Task: estimate the r2SCAN result for a neutral Ni vacancy in SrNiSi (P4/nmm) (24-atom cell, from the pure elements).
Answer: E_form 1.28 eV

Q: What does r2SCAN+rVV10 with HSE06 band edges give for hexagonal Hf(0001) on cubic Li₂Te(111) (remark: this method failed a lab check: a barrier's change between two metals on one substrate)?
A: The barrier height ΦBn is 0.59 eV and the barrier height ΦBp is 2.33 eV.

Task: estimate the r2SCAN result for Ti₆Ir₅Ge (C2/m).
Answer: (ρλ)_max (worst transport axis) 37.0 ×10⁻¹⁶ Ω m²

Task: estimate the r2SCAN result for VRhGe (F4̄3m).
Answer: Poisson's ratio (Hill) 0.342, aggregate compressional wave velocity VP 5.906 km s⁻¹, polycrystalline transverse sound velocity 2.893 km s⁻¹ and Debye characteristic temperature from elastic data 384.6 K

Task: estimate the r2SCAN result for CsCmO₃ (Pm3̄m).
Answer: average QTAIM atomic volume of Cs 27.7 Å^3, mean atomic basin volume of curium from Bader analysis 14.9 Å^3 and average QTAIM atomic volume of O 13.9 Å^3

Task: estimate the r2SCAN+U+rVV10 result for TiBr₂F (Immm).
Answer: electron effective mass 2.80 mₑ

Q: What does r2SCAN give for ScMgPt₄Ga₂ (P4/mmm)?
A: The reflectivity for light of wavelength 450 nm is 49 %, the reflectivity for light of wavelength 550 nm is 57 %, the reflectivity for light of wavelength 633 nm is 60 % and the reflectivity for light of wavelength 650 nm is 61 %.

Q: What does r2SCAN + spin-orbit coupling give for conduction electrons in NaH₂AsO₄·H₂O (P2₁/m)?
A: The thermoelectric power at 600 K and a carrier density of 1e+18 cm⁻³ is -508 uV/K, the thermoelectric power at 600 K and a carrier density of 1e+19 cm⁻³ is -312 uV/K and the thermoelectric power at 600 K and a carrier density of 1e+20 cm⁻³ is -136 uV/K.

Q: What does HSE06 give for NH₄FeCl₄ (I4₁/a)?
A: The computed Eg^dir is 3.64 eV.

Task: estimate the r2SCAN result for HfZrCu (P4/nmm).
Answer: theoretical density 9.75 g/cm³, E_hull (compound itself excluded from the hull) 0 meV per atom, cohesive energy 5.46 eV/atom and total DOS at the Fermi energy 0.47 per eV per atom

Task: estimate the r2SCAN result for Cs2OsO2F4 (C2/m).
Answer: lattice parameter a 10.68 Å, length of lattice vector b 6.365 Å, lattice parameter c 4.986 Å, theoretical density 5.530 g/cm³, ⟨dNN⟩ 2.158 Å and angle β between the conventional lattice vectors a and c 90.44 °

Q: What does r2SCAN give for Pd₂Pt₂In (C2/c)?
A: The shortest Pt–Pt bond length is 2.78 Å, the NN Pd–Pt separation is 2.79 Å and the NN Pt–In separation is 2.81 Å.